Simulation summary

formula & theory & shortest distance across [Å] & interface dipole [eV] \\
\hline
Fm-3m Ag(111) on Fm-3m Rb2Te(111) & r2SCAN+rVV10 & 2.96 & 2.99 \\
Fd-3m LaNi2(110) on top of F-43m AlSb(110) & r2SCAN+rVV10 & 2.31 & -1.67 \\
Cmcm TiSi2(010) on R-3m Tl2O(0001) & r2SCAN+rVV10 & 2.78 & -0.258 \\
Im-3m Mo(100) on top of I-42d CuAlTe2(001) & r2SCAN+rVV10 & 2.66 & -1.36 \\